Simulation summary

LaAsSe (Pnma), temperature: 600, bands: hse06, carriers: holes, doping: 19 / perturbation theory (r2SCAN) / electronic contribution to the dielectric constant as entered in AMSET 11.2
MnSi2 (No. 123) / DFT-r2SCAN / maximum ρλ over the transport axes 104 ×10⁻¹⁶ Ω m²
LaOBr/PdS2 vdW heterojunction / r2SCAN+rVV10 / binding energy between the layers 11.6 meV Å⁻² / interlayer distance 3.36 angstrom / interface dipole potential step -0.0739 eV
Na4CdU3N8 (No. 166), H interstitial (H_i), in the growth that favours it most / r2SCAN with HSE06 band edges / defect formation energy of the +1 charge state for E_F at the valence band edge -0.54 eV / defect formation energy of the 0 charge state for E_F at the valence band edge 1.24 eV / defect formation energy of the -1 charge state for E_F at the valence band edge 3.37 eV
AuGeTe (No. 156) / DFT-r2SCAN / enthalpy of formation 0.04 eV atom⁻¹
W2MoSe2S4 (No. 156) / r2SCAN+rVV10 / splitting of the top two valence bands 0.20 eV
Mg4Rh2Ag (No. 166) / DFT-r2SCAN / g(E_F) 0.33 per eV per atom
AlTi4N3 MAX phase, dilute S dopant / DFT-r2SCAN (remark: it replaces N; with a chemical potential of -3.5 eV for the replaced atom) / solution energy relative to the elemental solute -0.29 eV
CaRh2IrC (No. 123) / DFT-r2SCAN / magnetization M 0.04 μ_B/atom
Ni3AuGe6 (No. 166) / DFT-r2SCAN / unscreened plasma frequency 5.29 eV / RMS Fermi velocity 7.41 ×10⁵ m/s / bulk resistivity × electron mean free path 13.7 ×10⁻¹⁶ Ω m² / lowest free-carrier plasma energy 3.51 eV / ω_p,max 5.99 eV / best-axis ρλ 10.9 ×10⁻¹⁶ Ω m²
Zn3BeO4 (No. 31), F-on-O substitution (F_O), site 2a at 0 0.12 0.61, in the growth that favours it most / r2SCAN with HSE06 band edges / energy of defect formation with the Fermi level at the gap centre -0.51 eV
RbCa2Cl5 (No. 71), at 1.5 GPa / r2SCAN+D3(BJ) (remark: without LO-TO splitting) / highest optical phonon frequency at Γ 286 cm-1
Sc2Zn3In3 (No. 47) / DFT-r2SCAN / R(450 nm) 59 % / R(550 nm) 64 % / R(633 nm) 61 % / R(650 nm) 60 %
NpCl4 (No. 141) / DFT-PBEsol / max. atomic spin moment m_s 2.927 μB
orthorhombic BaZn2As2, Li-on-Zn substitution (Li_Zn), site 4c at 0.1 0.25 0.05 / r2SCAN with HSE06 band edges / charge-state transition level (0/-) referenced to the VBM 0.01 eV / charge-state transition level (0/-) under the CBM 0.77 eV
Ca6HfS8 (Fm-3m) / DFT-r2SCAN / average phonon frequency of the Ca atoms 186 cm-1 / average phonon frequency of the Hf atoms 110 cm-1 / average phonon frequency of the S atoms 228 cm-1
Ba5Se4S (No. 71), F-on-Se substitution (F_Se), site 4j at 0.5 0 0.3, in the growth that favours it most / r2SCAN+rVV10 with HSE06 band edges / defect formation energy of the +1 charge state for E_F at the valence band edge -1.84 eV / defect formation energy of the 0 charge state for E_F at the valence band edge 0.96 eV
K3Ca2PaS6 (C2/m) / r2SCAN+rVV10 / K 3p orbital occupancy per atom 6.0 / potassium 3p band centre (filled states only, valence band top at zero) -12.39 eV / Pa 6d orbital occupancy per atom 2.8 / Pa 5f orbital occupancy per atom 1.7 / protactinium 5f band centre (filled states only, valence band top at zero) -0.59 eV / S 3p orbital occupancy per atom 5.0
La4As3O4 (No. 38), (010) slab, La4As3O4 termination above La4As3O4 / DFT-r2SCAN / electron work function 2.41 eV
TiNbW2Al12 (No. 47), +1% uniaxial strain along [100] / PET-OMAD-S (machine-learned potential) / V/N 15.2 Å^3/atom
La5Ge4 (No. 62) / DFT-r2SCAN / shear modulus μ 27 GPa / Young modulus 70 GPa
RbPrHgTe3 (No. 63) / r2SCAN+rVV10 / DOS effective mass m_d* of the conduction band 0.25 m_e / conduction band effective density of states N_c at room temperature 3.2e+18 cm^-3 / energy difference between the first and second conduction bands 0.55 eV / hole eff. mass 0.45 m_e / effective hole mass for density of states calculations 0.67 m_e / effective DOS N_v (T = 300 K) 1.4e+19 cm^-3
La4CoGa12 (No. 229) / DFT-r2SCAN / mean Bader atomic volume of lanthanum 21.5 Å^3 / mean Bader atomic volume of cobalt 16.2 Å^3 / mean Bader atomic volume of gallium 20.4 Å^3
Cu2GaAlO4 (P-3m1), -0.8% biaxial strain in the (0001) plane / DFT (LDA) / calculated lowest direct bandgap 2.150 eV
Ag3Te2 (P4mm) / r2SCAN+rVV10 / V/N 24.4 Å^3/atom
rock-salt TiN / BEEF-vdW / B_0 274 GPa [observed: bulk modulus = 318 GPa (rock-salt)]
PtCoO2 on top of c-BN(001) / DFT-r2SCAN / interface energy -1.22 J m-2
D019 Sc3In / DFT-r2SCAN / R(450 nm) 42 % / R(550 nm) 49 % / R(633 nm) 52 % / R(650 nm) 54 %
Na3Eu3Bi2Sb (P-62m) / r2SCAN+rVV10 / magnitude of C_Q(Eu) 186 MHz / Eu NQR frequency ν_NQR (highest line) 55.6 MHz / electric field gradient (EFG) V_zz at bismuth nuclei -2.78 ×10²¹ V/m² / asymmetry parameter η of the Bi EFG tensor 0.00 / magnitude of C_Q(Bi) 28.3 MHz / Bi NQR frequency ν_NQR (highest line) 4.72 MHz
KGd2CuMo4O16 (No. 15) / DFT-r2SCAN / magnetization M 0.00 μ_B/atom
LaZn3N3 (No. 194) / DD-RSH-CAM with spin-orbit coupling / calculated excess of the smallest direct bandgap over the fundamental bandgap at the DD-RSH-CAM level 0.00 eV
Cs2KCoH6 (No. 225) / DFT-HSE06 / enthalpy of formation -0.24 eV atom⁻¹